Computed values

At the r²SCAN+U+rVV10 level, C4H20MnN4O18V6 (P-1, triclinic) shows a hole mass within layers of 10 m_e, a hole density of states mass of 7.9 m_e, an effective density of valence states at 300 K of 5.6e+20 per cm³, a distance to the next valence band of its spin of 0.05 eV and a distance to the valence top of the other spin of 1.20 eV.